| Crystal | Symmetry | Method | m_e* [m0] |
|---|---|---|---|
| YAuGeS3 | Cmcm | r2SCAN | 0.45 |